{"compound": "MgScAlHfN4", "space_group": "P2/m", "method": "PET-OMAD-S (machine-learned potential)", "unit cell volume (Z = 1) [Å³]": 82.59}
{"compound": "Al4PAs3", "space_group": "R3m", "method": "PET-OMat-S+D3(BJ) (machine-learned potential)", "unit cell volume (hexagonal axes) [Å³]": 530.6, "number of formula units Z": 3}
{"compound": "MgCdHgSe3", "space_group": "Cm", "method": "GGA-PBEsol", "unit cell volume [Å³]": 331.9, "number of atoms in the cell": 12, "volume per atom [Å³]": 27.66}
{"compound": "FePd3", "space_group": "R-3m", "method": "HSE", "unit cell volume (hexagonal axes, Z = 3) [Å³]": 173.9, "volume per atom [Å³]": 14.49}
{"compound": "Fe2Co3Ge", "space_group": "P-3m1", "method": "r²SCAN", "unit cell volume [Å³]": 69.60, "number of formula units Z": 1}
{"compound": "Y3Lu3Ru4In2", "space_group": "I4/mmm", "method": "GGA-PBEsol", "unit cell volume (Z = 2) [Å³]": 493.8}
{"compound": "GaAlN2", "space_group": "P4/mmm", "method": "PET-MAD-S 1.6+D3(BJ) (machine-learned potential)", "unit cell volume [Å³]": 34.88, "number of formula units Z": 1}
{"compound": "Lu2C3N6", "space_group": "R32", "method": "r²SCAN", "unit cell volume (hexagonal axes) [Å³]": 500.4, "number of formula units Z": 3}